Computed values

| Formula | Symmetry | Functional | Energy of formation [eV per atom] | observed |
|---|---|---|---|---|
| YCuAl2 | Cm, No. 8 | r²SCAN | -0.5 | - |
| Sr2PbTeO6 | C2/m | r²SCAN | -2.1 | - |
| TaW2Cu | F-43m | r²SCAN | 0.3 | - |
| NiRuAl2 | P4/mmm, No. 123 | r²SCAN | -0.7 | - |
| RbAuSnTe3 | P4cc, No. 103 | r2SCAN+rVV10 | -0.5 | - |
| B1 niobium carbide | - | r²SCAN | -0.7 | formation enthalpy = -0.7198 eV/atom (298 K) |
| cesium dibromoiodide | R-3m, No. 166 | r2SCAN+rVV10 | -1.1 | - |
| LuNiGe3 | Cmmm, No. 65 | r²SCAN | -0.5 | - |